First-principles data

crystal, symmetry, theory, remark, result
AgCu2F5, Cmcm, r2SCAN, -, unit cell volume (Z = 4) 409.0 Å³
monoclinic Ca₃La₃AlGa₂Si₃, No. 5, HSE06, -, unit cell volume 631.6 Å³; number of formula units Z 2
trigonal SnSi₅C₄Ge₂, No. 156, PBEsol, -, unit cell volume 171.2 Å³; number of atoms in the cell 12; volume per atom 14.27 Å³
monoclinic InGa₄As₅, No. 4, r2SCAN+rVV10, -, unit cell volume 470.2 Å³; number of formula units Z 2
trigonal Mg₂PbCl₆, No. 162, PET-MAD-S 1.6 (machine-learned potential), -, unit cell volume (9 atoms) 227.6 Å³
monoclinic HgSe, No. 8, Stillinger-Weber (force field), -, unit cell volume (12 atoms) 337.8 Å³
monoclinic GaAlO3, C2/m, PET-OMAD-S+D3(BJ) (machine-learned potential), -, unit cell volume 194.8 Å³; number of formula units Z 4
trigonal Hf₂SnSe₄Te₂, No. 156, r2SCAN+D3(BJ), -, unit cell volume 248.6 Å³; number of atoms in the cell 9
Rb2YScS4, P2/m, LDA, -, unit cell volume 193.3 Å³; number of formula units Z 1
FeGaSi, F-43m, HSEsol, "doubtful: a missing or small moment may come from starting with too little spin, or none", unit cell volume 159.8 Å³; number of formula units Z 4
cubic Eu₂TiWO₆, No. 225, r2SCAN, -, unit cell volume 489.2 Å³; number of atoms in the cell 40
rock-salt LaN, Fm-3m, PBEsol, -, unit cell volume 144.8 Å³; number of formula units Z 4